- orthorhombic ZrInCuSeS<sub>2</sub> (Cmcm): DFT-r2SCAN unit cell volume 536.2 Å³, number of formula units Z 4
- tetragonal Ge<sub>2</sub>ZrTiO<sub>6</sub> (I4mm): MACE-MPA-0 (machine-learned potential) unit cell volume 283.4 Å³, number of formula units Z 2
- monoclinic RuHfSn<sub>2</sub>O<sub>6</sub> (C2/m): vdW-DF2 cell volume V (Z = 2) 281.8 Å³
- orthorhombic ZrHfBa<sub>2</sub>F<sub>12</sub> (C222): DFT-PBEsol cell volume V 473.0 Å³, number of formula units Z 2
- hexagonal V<sub>2</sub>LiB<sub>6</sub> (P6/mmm): DFT-PBE volume of the conventional unit cell (9 atoms) 70.65 Å³
- rhombohedral Al<sub>4</sub>InP<sub>2</sub>As<sub>3</sub> (R3m): DFT-PBEsol unit cell volume (hexagonal axes) 685.9 Å³, number of formula units Z 3, volume per atom 22.86 Å³
- Ta2Nb2W4BC3 (Cm): r2SCAN+D3(BJ)-ATM unit cell volume 316.4 Å³, number of atoms in the cell 24
- tetragonal Mn<sub>2</sub>NbZr (P4/mmm): DFT-PBEsol volume of the conventional unit cell (4 atoms) 58.63 Å³
- monoclinic Ge<sub>2</sub>COS (Cc): DFT-PBE unit-cell volume (Z = 4) 365.6 Å³
- MgLa2ZrO6 (R3): SevenNet-l3i5 (machine-learned potential) unit cell volume (hexagonal axes, 30 atoms) 411.7 Å³
- tetragonal MoK<sub>2</sub>Cl<sub>4</sub> (P4/mmm): r2SCAN+rVV10 cell volume (Z = 2) 393.8 Å³, volume per atom 28.13 Å³
- cubic BiCu<sub>2</sub> (Fm-3m): r2SCAN+rVV10 unit-cell volume 235.4 Å³, number of atoms in the cell 12
- HfS2 (P63mc): optB88-vdW unit cell volume (Z = 2) 135.3 Å³, volume per atom 22.55 Å³
- rhombohedral Pb<sub>2</sub>SSe (R-3m): DFT-PBEsol unit cell volume (hexagonal axes) 324.4 Å³, number of formula units Z 3
- tetragonal Mg<sub>4</sub>Ag<sub>3</sub>RbSb<sub>4</sub> (I4mm): DFT-PBEsol unit cell volume 717.4 Å³, number of atoms in the cell 24
- orthorhombic CuZnSr<sub>2</sub>O<sub>4</sub> (Amm2): BLYP (remark: doubtful) cell volume V (Z = 2) 234.7 Å³, volume per atom 14.67 Å³
- BaLa5Ga3 (Pnma): DFT-r2SCAN cell volume (Z = 4) 1174 Å³, volume per atom 32.62 Å³
- hexagonal PtLaGe (P-6m2): DFT-r2SCAN volume of the conventional unit cell 69.00 Å³, number of formula units Z 1
- CoAlGe (Pnma): DFT-r2SCAN unit cell volume (12 atoms) 170.5 Å³
- monoclinic Al<sub>2</sub>HgTe<sub>4</sub> (C2/m): r2SCAN+rVV10 unit cell volume (Z = 2) 449.4 Å³
- rock-salt TiC (Fm-3m): DFT-PBE conventional cell volume 81.30 Å³, number of formula units Z 4, volume per atom 10.16 Å³
- tetragonal CdSnO<sub>2</sub> (P4mm): DFT (LDA) unit-cell volume 64.42 Å³, number of atoms in the cell 4
- CdAlCrS4 (P4122): DFT-r2SCAN cell volume V (Z = 4) 544.6 Å³, volume per atom 19.45 Å³
- rhombohedral AgNiIrBa (R3m): DFT-r2SCAN volume of the conventional unit cell (hexagonal axes) 270.6 Å³, number of atoms in the cell 12